compound	symmetry	functional	remark	result
Ga3Fe6As	P-6m2	r2SCAN	-	cell volume V (Z = 1) 141.4 Å³
ordered Cs0.25Rb0.75Au	R-3m	HSE06	-	conventional cell volume (hexagonal axes) 919.1 Å³; number of atoms in the cell 24
Sr2CuP2O8	C2/m	r2SCAN+U	-	unit cell volume 369.7 Å³; number of formula units Z 2
Sn2Ga2Na	I4/mmm	r2SCAN+rVV10	-	unit cell volume (10 atoms) 258.8 Å³; volume per atom 25.88 Å³
HgNbTiB3	P-3m1	r2SCAN	-	cell volume V 139.2 Å³; number of atoms in the cell 12
TiAgCu2	I-4m2	EAM (force field)	doubtful: it relaxed to a cell whose proportions differ from the given one's by over 8%	volume of the conventional unit cell (Z = 2) 120.6 Å³
titanium dioxide-II	Pbcn	PBEsol	-	cell volume (Z = 4) 121.7 Å³
Cu5Pd4	Immm	r2SCAN	-	unit cell volume (Z = 2) 235.7 Å³
ThGdAs2	R-3m	r2SCAN+rVV10	-	unit cell volume (hexagonal axes) 312.2 Å³; number of atoms in the cell 12; volume per atom 26.02 Å³
AgZn	P4/mmm	RPBE	-	cell volume V (Z = 1) 33.51 Å³
Ba3GeTe	Pnma	r2SCAN+rVV10	-	unit cell volume (20 atoms) 896.2 Å³
NiCo3	Pm-3m	revTPSS	-	cell volume V 41.72 Å³; number of atoms in the cell 4